Calculated properties

Q: What does LDA give for Zr2CO (Fd-3m, cubic)?
A: The unit cell volume is 770.1 Å³ and the number of formula units Z is 16.

Q: What does r2SCAN+rVV10 give for BaSr3SbI5 (P2/m, monoclinic)?
A: The conventional cell volume is 903.8 Å³ and the number of formula units Z is 2.